DFT results

Ba3Ir5O15 [P4/mbm] / r2SCAN / magnetic moment per atom 0.0 μB per atom
monoclinic Ni2V2O7 [C2/m, No. 12] / r2SCAN+rVV10 / magnetic moment per atom 0.0 μB per atom
monoclinic K4Ge4TaNb3O20 [P21, No. 4] / r2SCAN / magnetic moment per atom 0.0 μB per atom
tetragonal InPuSnCl6 [P42nm, No. 102] / r2SCAN+U / magnetic moment per atom 0.6 μB per atom
Hf2MoO6 [P-1] / r2SCAN+rVV10 / magnetic moment per atom 0.0 μB per atom
(100)-oriented monoclinic Fe3Pt2Ni surface [C2/m, No. 12], 19.2 Å slab / HSE06 / magnetic moment per atom 1.9 μB per atom
CsUCl4 [C2/c] / r2SCAN+U / magnetic moment per atom 0.5 μB per atom
monoclinic Mn3Fe4Co [P2/m, No. 10], at a pressure of 10 GPa / PBEsol / magnetic moment per atom 1.6 μB per atom
hexagonal Mo3As5 [P-6m2, No. 187] / r2SCAN+rVV10 / magnetic moment per atom 0.0 μB per atom
monoclinic HfCrSb4 [Cm, No. 8] / r2SCAN / magnetic moment per atom 0.0 μB per atom
monoclinic ZnZr6N3 [P21/m, No. 11] / r2SCAN / magnetic moment per atom 0.0 μB per atom
Sc4Se3SCl4 [P21/m] / r2SCAN+D4 / magnetic moment per atom 0.0 μB per atom